Computed values

Q: What does PBEsol, with HSE06's band energies give for rhombohedral Au3Cs3As2 in R-3m, no. 166?
A: The hole weighted mobility μ_w (mobility × DOS mass^(3/2)) is 24 cm² V⁻¹ s⁻¹ and the μ_p in the basal plane of a uniaxial (tetragonal, trigonal or hexagonal) crystal is 5 cm² V⁻¹ s⁻¹.